Calculations on cubic Ir3Ge7 (Im-3m) with r²SCAN yield a unit cell volume (40 atoms) of 659.6 Å³ and a volume per atom of 16.49 Å³.